Calculated properties

Al$_{2}$CS in R$\bar{3}$m / diffusion Monte Carlo on cohesion (with LDA's fixed nodes) / diffusion Monte Carlo cohesive energy: 5.16 eV per atom
alpha-Na$_{2}$B$_{12}$H$_{12}$ / diffusion Monte Carlo on cohesion (with LDA's fixed nodes) / diffusion Monte Carlo cohesive energy: 4.307 eV per atom
SbB$_{3}$O$_{6}$ in C2 / diffusion Monte Carlo on cohesion (with LDA's fixed nodes) / diffusion Monte Carlo cohesive energy: 6.08 eV per atom